NaCl-type LaAs, holes by HSE06 with spin–orbit coupling => Seebeck coefficient (1e+18 cm⁻³ doping, 900 K) -44 μV K⁻¹, Seebeck coefficient (1e+19 cm⁻³ doping, 900 K) -38 μV K⁻¹, Seebeck coefficient (1e+20 cm⁻³ doping, 900 K) 31 μV K⁻¹, Seebeck coefficient (1e+21 cm⁻³ doping, 900 K) 109 μV K⁻¹